Calculated properties

Q: What does r²SCAN+SOC give for orthorhombic BaSrMg<sub>4</sub>In<sub>2</sub>Ga<sub>2</sub> (Amm2, no. 38)?
A: The volume of the conventional unit cell is 538.4 Å³ and the number of formula units Z is 2.

Q: What does PET-OMat-S (machine-learned potential) give for orthorhombic FeRhPtAl (Pmmm, no. 47)?
A: The volume of the conventional unit cell (Z = 1) is 56.02 Å³ and the volume per atom is 14.00 Å³.

Task: estimate the GGA-PBE result for HfZr3O8 (C2/m).
Answer: volume of the conventional unit cell 266.3 Å³ and number of formula units Z 2

Q: What does GGA-PBEsol give for Al?
A: The volume of the conventional unit cell (4 atoms) is 64.70 Å³.

Task: estimate the r²SCAN result for rhombohedral NbV<sub>2</sub>C<sub>2</sub> (R-3m, no. 166).
Answer: volume of the conventional unit cell (hexagonal axes) 166.9 Å³ and number of formula units Z 3

Q: What does MACE-MPA-0 (machine-learned potential) give for monoclinic CaLa<sub>2</sub>Ni<sub>4</sub>Ga<sub>2</sub> (C2/m, no. 12)?
A: The volume of the conventional unit cell (18 atoms) is 353.9 Å³.

Task: estimate the GGA-PBEsol result for W3Re (Immm).
Answer: volume of the conventional unit cell 123.3 Å³ and number of atoms in the cell 8

Task: estimate the SevenNet-l3i5 (machine-learned potential) result for monoclinic SrPb<sub>2</sub>SnTe<sub>4</sub> (P2/m, no. 10).
Answer: volume of the conventional unit cell 285.9 Å³, number of formula units Z 1 and volume per atom 35.74 Å³